DFT results

With PBEsol, we obtain for AlNZr2 [R3m] a volume of the unit cell (hexagonal axes, Z = 3) of 193.1 Å³.

Calculations on barium dioxide [Immm] with LDA yield a volume of the unit cell (6 atoms) of 102.8 Å³.

Calculations on GeLiNbO5 [Pnma] with r²SCAN yield a volume of the unit cell (32 atoms) of 392.0 Å³ and a volume per atom of 12.25 Å³.

Calculations on Sc4Pd3PtSb4 [P-43m] with MACE-MPA-0 (machine-learned potential) yield a volume of the unit cell (Z = 1) of 258.5 Å³.

With PBE, we obtain for chromium(III) sulphate [R-3] a volume of the unit cell (hexagonal axes, Z = 6) of 1311 Å³.

With PBE, we obtain for Ta3Nb3P4N2 [C2] a volume of the unit cell (24 atoms) of 344.6 Å³ and a volume per atom of 14.36 Å³.

Calculations on wurtzite cadmium(II) telluride with revPBE+D3(BJ) yield a volume of the unit cell of 137.3 Å³, a number of formula units Z of 2 and a volume per atom of 34.32 Å³.

With HSE06+D3(BJ), we obtain for S2Se2Te2Zr3 [C2/m] a volume of the unit cell of 447.0 Å³ and a number of formula units Z of 2.

With r²SCAN, we obtain for Pd2Sc2Si3 [Cmcm] a volume of the unit cell (28 atoms) of 458.6 Å³ and a volume per atom of 16.38 Å³.

With r2SCAN+rVV10, we obtain for Br6Cs2KY [P2_1/c] a volume of the unit cell of 740.8 Å³ and a number of formula units Z of 2.

With r²SCAN, we obtain for ScAlN2 [P2/m] a volume of the unit cell of 118.6 Å³ and a number of formula units Z of 3.

With r²SCAN, we obtain for Nb2TcTi3 [Cmmm] a volume of the unit cell (12 atoms) of 200.2 Å³ and a volume per atom of 16.68 Å³.